Within DFT-PBEsol, Zn5YSb (space group P4/mmm, No. 123) is found to have a lowest zone-center optical phonon frequency (negative if imaginary) of -51.31 cm-1. Within DFT-r2SCAN, Rb2GaTe3O12 (space group R-3m) is found to have a main component Vzz of the EFG tensor at Rb of 0.76 ×10²¹ V/m², a Rb quadrupolar asymmetry parameter ηQ of 0.00, a Rb quadrupolar coupling magnitude of 2.44 MHz, a highest nuclear quadrupole resonance frequency of rubidium of 1.22 MHz, a main component Vzz of the EFG tensor at Ga of 0.09 ×10²¹ V/m² and a Ga quadrupolar asymmetry parameter ηQ of 0.00.